| Formula | Symmetry | System | Functional | Remark | Result | experimental value |
|---|---|---|---|---|---|---|
| Cd₂AgAlTe₄ | I-42m | - | PBEsol | without LO-TO splitting | highest-frequency Γ mode without LO–TO splitting 298 cm⁻¹ | - |
| Ca₂Ni₃ZnAs₄ | P-4m2 | - | r2SCAN | - | imaginary part of the interband dielectric function at 0.5 eV 65; imaginary part of the interband dielectric function at 0.75 eV 45; imaginary part of the interband dielectric function at 1 eV 28; imaginary part of the interband dielectric function at 1.25 eV 15; imaginary part of the interband dielectric function at 1.5 eV 11; imaginary part of the interband dielectric function at 2 eV 6.0 | - |
| Mn₄FeAl₅ | C2/m | double counting: fixed, bands: r2scan, kelvin: 600, wavelength: 5000 | r2SCAN+DMFT at 600 K with a fixed double counting, paramagnetic, from the conductivity under 0.5 eV | - | ħω_p (DMFT, σ(ω) integrated from 0 to 0.5 eV) 3.87 eV | - |
| Cs₂ThO₃ | C2/m | - | r2SCAN | - | energy above hull (E_hull) 0.0 meV/atom; energy of cohesion 5.33 eV atom⁻¹; mass density 6.75 g/cm^3; DFT+SOC formation energy -2.697 eV atom⁻¹ | Cs2ThO3 (cubic): density = 6.349 g/cm³ (theoretical (X-ray) density) |
| PdSnGe | F-43m | Mössbauer hyperfine parameters of 119Sn | r2SCAN | - | Sn isomer shift δ (vs. CaSnO₃ or SnO₂) 2.13 mm/s; Sn quadrupole splitting 0.00 mm/s | - |
| Sr₂GeO₄ | Pna2₁ | H interstitial, under the most favorable growth conditions for the defect | r2SCAN with HSE06 band edges | - | E_form (EF at midgap) 0.64 eV | - |
| Fr₄RuO₄ | I4/m | - | r2SCAN+rVV10 shifted to the HSE06 gap | - | n(E ⊥ c) at 589 nm 2.27; refractive index at 589 nm for light polarized along c 2.01 | - |
| 1:2 ordered perovskite Ba₃MgTa₂O₉ | - | Li-on-Mg substitution | r2SCAN with HSE06 band edges | - | full width at half maximum of the emission band at room temperature for electron capture at charge 0 0.70 eV | - |
| Cd₃ZnSe₄ | P-43m | Se-on-Cd antisite defect | r2SCAN+rVV10 with HSE06 band edges | further charges may be stable | double donor level (+2/+1) above Ev 0.16 eV; double donor level (+2/+1) below Ec 1.54 eV; donor level (+1/0) above Ev 0.51 eV; donor ionization energy (+1/0) 1.19 eV; transition level (0/-2) above Ev 1.56 eV; transition level (0/-2) below Ec 0.14 eV | - |
| WNiPt2 | I4/mmm | - | r2SCAN | - | formation enthalpy -0.24 eV atom⁻¹ | - |
| LaZnPO | P4/nmm | - | HSE06 | - | computed bandgap energy 1.41 eV | band gap = 1.5 eV (approximate) |
| Si₃₉C₄₁ | Pm | - | HSE06 | - | mass density 3.24 g/cm^3; energy relative to competing phases 40 meV/atom | - |
| Tl₂ZnSnTe₄ | I-42m | - | r2SCAN+rVV10 | - | V/N 31.6 Å^3/atom | - |
| AsSO₅ | P-1 | - | r2SCAN | - | B0 56 GPa | - |
| CoWP₂ | P6₃/mmc | - | LDA | - | formation enthalpy -0.67 eV atom⁻¹ | - |
| orthorhombic CsPbCl3 | Pnma | - | r2SCAN+rVV10 | - | max. phonon frequency 251 cm⁻¹; average phonon frequency ⟨ω⟩ 91 cm⁻¹; Debye temperature θD from the average phonon frequency 175 K; largest gap in the vibrational density of states (VDOS) 8 cm⁻¹; zero-point energy 16.9 meV/atom; cV(298 K) 0.273 J/g·K | CsPbCl3 (cubic perovskite, Pm-3m): Debye temperature = 119 K (323 K, from elastic constants, from Hill average velocities, pulse ultrasonic elastic constants) |